Simulation summary

Formula & Symmetry & Theory & Result \\
\hline
Ga₃AlO₃ & No. 36 & r²SCAN & magnetic moment 0.00 μB/formula unit \\
LiNi₃O₄ & No. 80 & r2SCAN+U & total spin moment per formula unit 1.00 μB \\